La3RhSe2 (No. 139) by PET-OMat-S (machine-learned potential) (remark: without LO-TO splitting) -> ω_max(Γ) 161 cm-1
A-type yttrium oxide (No. 164), tungsten-on-yttrium substitution (WY), 1 in 18 by r2SCAN meta-GGA (remark: doubtful) -> maximum site-projected spin moment 1.520 μ_B
LaSm2Th4N7 (No. 1) by r2SCAN meta-GGA -> minimum principal-axis plasma energy ħω_p,min 4.87 eV, intermediate-to-maximum principal plasma frequency ratio 0.99, fraction of incident solar radiation absorbed by a flat surface 41 %, visible light transmission (VLT) at 10 nm film thickness 90 %, −ε′/ε″ (633 nm) 1.38, spectral reflectance at 633 nm 54 %
LaNiCuAl2 (No. 129) by HSE06 hybrid DFT -> near-Fermi-level density of states (DOS, window half-width ≈ 0.2 eV) 0.626 states/eV per atom
silver indium telluride (No. 115), n-type conduction by HSE06+SOC -> 600 K Seebeck coefficient when doped to 1e+18 carriers per cubic centimeter -263 uV/K, 600 K Seebeck coefficient when doped to 1e+19 carriers per cubic centimeter -128 uV/K, 600 K Seebeck coefficient when doped to 1e+20 carriers per cubic centimeter -90 uV/K
YNbN2 (No. 194), +4.5% biaxial strain in the (0001) plane, other dimensions held by GGA-PBEsol -> frequency of the lowest Γ-point optical mode (negative values denote imaginary frequencies) 100.5 cm-1
MgZr4Ag (No. 123) by r2SCAN meta-GGA -> plasma energy 3.31 eV, RMS Fermi velocity 3.55 ×10⁵ m/s, λ × ρ_0 18.0 ×10⁻¹⁶ Ω m², minimum plasma frequency 3.28 eV, largest intraband plasma frequency 3.37 eV, ρλ product along the best axis 16.7 ×10⁻¹⁶ Ω m²
CuIBr (No. 14) by r²SCAN+U+rVV10 -> Re(ε) at 633 nm -0.75, optical dielectric constant (imaginary part, 633 nm) 1.6
Na2OsO5(O2) (No. 4) by r2SCAN meta-GGA -> magnetization M 0.20 μ_B/atom
VCo3 (No. 221), chromium-on-vanadium substitution (Cr_V), 1 in 8 by r²SCAN+rVV10 -> substitutional energy 1.27 eV
Mg15BiTe16 (No. 217) by r2SCAN meta-GGA -> unit-cell parameter a 13.02 angstrom
NaLiSrSiO4 (No. 82), -1% biaxial strain in the (001) plane by AM05 -> V/N 12.0 Å^3/atom